crystal & space group & case & functional & remark & result \\
\hline
Zr(AsO4)F & C2/m & at 600 kelvin & DFT-r2SCAN & - & κL 2.6 W/m·K; κ_lat without phonon-isotope scattering 2.6 W/m·K; lattice thermal conductivity including grain-boundary scattering (100 nm grains) 2.3 W/m·K; lattice heat diffusivity 0.88 mm²/s; volumetric heat capacity at constant volume 2.89 MJ/(m³ K); heat-capacity-weighted anharmonic phonon linewidth as a percentage of frequency 6.5 \\
CaCr2O4 & Pnma & at 600 K & r2SCAN+U & - & κL 9.3 W/m·K; κ_lat without phonon-isotope scattering 9.4 W/m·K; lattice thermal conductivity including grain-boundary scattering (100 nm grains) 7.2 W/m·K; lattice heat diffusivity 2.5 mm²/s; volumetric heat capacity at constant volume 3.72 MJ/(m³ K); heat-capacity-weighted anharmonic phonon linewidth as a percentage of frequency 1.6 \\
β-Ca3Al2N4 & - & at 300 kelvin & DFT-r2SCAN & - & κL 5.8 W/m·K; κ_lat without phonon-isotope scattering 5.8 W/m·K; lattice thermal conductivity including grain-boundary scattering (100 nm grains) 4.0 W/m·K; lattice heat diffusivity 2.5 mm²/s; volumetric heat capacity at constant volume 2.34 MJ/(m³ K); heat-capacity-weighted anharmonic phonon linewidth as a percentage of frequency 1.8 \\
Cd2TeSe & I-42d & at 300 K & r2SCAN+rVV10 & - & κL 3.8 W/m·K; κ_lat without phonon-isotope scattering 3.8 W/m·K; lattice thermal conductivity including grain-boundary scattering (100 nm grains) 1.8 W/m·K; lattice heat diffusivity 3.0 mm²/s; volumetric heat capacity at constant volume 1.28 MJ/(m³ K); heat-capacity-weighted anharmonic phonon linewidth as a percentage of frequency 3.3 \\
MgInGaS4 & I-4 & at 600 kelvin & DFT-r2SCAN & - & κL 3.7 W/m·K; κ_lat without phonon-isotope scattering 3.7 W/m·K; lattice thermal conductivity including grain-boundary scattering (100 nm grains) 2.4 W/m·K; lattice heat diffusivity 2.2 mm²/s; volumetric heat capacity at constant volume 1.70 MJ/(m³ K); heat-capacity-weighted anharmonic phonon linewidth as a percentage of frequency 2.2 \\
Sr3RuO6 & R-3 & at 600 kelvin & DFT-r2SCAN & - & κL 2.5 W/m·K; κ_lat without phonon-isotope scattering 2.5 W/m·K; lattice thermal conductivity including grain-boundary scattering (100 nm grains) 2.0 W/m·K; lattice heat diffusivity 1.0 mm²/s; volumetric heat capacity at constant volume 2.49 MJ/(m³ K); heat-capacity-weighted anharmonic phonon linewidth as a percentage of frequency 5.4 \\
MgMnTiS4 & Imma & at 300 kelvin & DFT-r2SCAN & metallic, and in good metals electrons carry most of the heat; the lattice part leaves out scattering by electrons, so may be too high & phononic part of the thermal conductivity for heat flow along the crystallographic a axis 3.0 W/m·K; lattice thermal conductivity κl in the b direction 2.5 W/m·K; phonon thermal conductivity parallel to c 2.6 W/m·K \\
RhF3 & R-3c & at 300 K & DFT-r2SCAN & - & κL 26 W/m·K; κ_lat without phonon-isotope scattering 26 W/m·K; lattice thermal conductivity including grain-boundary scattering (100 nm grains) 15 W/m·K; lattice heat diffusivity 9.4 mm²/s; volumetric heat capacity at constant volume 2.80 MJ/(m³ K); heat-capacity-weighted anharmonic phonon linewidth as a percentage of frequency 1.7 \\